{"formula": "Ce₂SiBr₂", "sg": "R3̄m", "xc": "r2SCAN+rVV10", "atomic volume [Å3/atom]": 32.1}